DFT results

GaHCl2 (C2/c, monoclinic) | r²SCAN+D4 | lattice energy (E_latt): 82.4 kJ/mol
GeF2BrI structure | VASP (PBE-MBD) | crystal lattice energy: 46.4 kJ/mol
BH3 (P63/m) | r²SCAN+rVV10 | lattice energy (E_latt): 19.3 kJ/mol
C5H2NBrCl4 (P1, triclinic) | r²SCAN+rVV10 | lattice energy (E_latt): 102.8 kJ/mol
HgCl (I4/mmm) | rev-vdW-DF2 | lattice energy (E_latt): 133.0 kJ/mol
CH3BF2 (P21/m) | r²SCAN+D4 | lattice energy (E_latt): 32.5 kJ/mol